HSE06 with spin–orbit coupling gives p-type conduction in BaSrCu2Se2F2 in P4mm, #99 a S at carrier concentration 1e+18 cm⁻³ and T = 300 K of 536 uV/K, a S at carrier concentration 1e+19 cm⁻³ and T = 300 K of 340 uV/K, a S at carrier concentration 1e+20 cm⁻³ and T = 300 K of 157 uV/K and a S at carrier concentration 1e+21 cm⁻³ and T = 300 K of 60 uV/K.